[SG4] ordered Cd₀.₅Zn₀.₅S₀.₇₅Te₀.₂₅ in R3m, (0001) plane strained biaxially by -3%: lowest zone-center optical phonon frequency (negative if imaginary) = 16.46 cm-1
[DFT (PBEsol)] β1-K₂UF₆: lowest zone-center optical phonon frequency (negative if imaginary) = 65.49 cm-1